DFT results

According to r2SCAN, Sr2MgAu3Ge4 (P-4m2, #115) has a hull distance of 40 meV atom⁻¹, an E_coh of 3.65 eV per atom, a density of states at the Fermi level of 0.33 per eV per atom, a bare electronic specific heat coefficient γ of 7.8 mJ/(mol K²), a calculated density of 8.26 g/cm^3 and an E_form (SOC) of -0.559 eV per atom.